Simulation summary

Within HSE06, tetragonal Mg3S2Se (P-4m2) is found to have a theoretical lowest direct band-gap energy E_dir of 3.937 eV.
triclinic Li2PaPuCl8 (P-1) was studied in r2SCAN+rVV10, where its μ_Pa equals 1.24 μB and its μ_Pu equals 5.14 μB.
Within r2SCAN+U shifted to the HSE06 gap, monoclinic KCoPO4·H2O (Pc) is found to have a direct absorption onset at α = 1 μm⁻¹ of 4.98 eV, a theoretical absorption threshold measured from the band-gap energy of 0.13 eV, a direct absorption onset at α = 10 μm⁻¹ of 6.98 eV, a direct contribution to the absorption coefficient at 589 nm of 0.00 per μm and a limiting efficiency of a 0.5-micrometre-thick solar cell based on the direct absorption spectrum of 0.0 %.
Within r2SCAN+rVV10, tetragonal Sr2La4P3O2 (I4/mmm) is found to have an average volume per atom of 24.9 A^3/atom.
Within r2SCAN, monoclinic Eu(OH)F (C2/m) is found to have a μ_Eu of 6.70 μB.
Within r2SCAN, tetragonal BaAlSn3 (I4mm) is found to have an electronic DOS at the Fermi energy of 0.35 per eV per atom.
Co3Ni (Pm-3m) (at 1.5 GPa) was studied in LDA, where its average volume per atom equals 10.0 A^3/atom.
V2WMn3 (P4/mmm) was studied in r2SCAN, where its EFG V_zz (V) equals -0.07 ×10²¹ V/m², its asymmetry parameter of the electric field gradient at V equals 0.00, its size of the V NMR quadrupolar coupling C_Q equals 0.090 MHz, its maximum vanadium nuclear quadrupole resonance (NQR) frequency equals 0.019 MHz, its EFG V_zz (W) equals 5.05 ×10²¹ V/m² and its asymmetry parameter of the electric field gradient at W equals 0.00.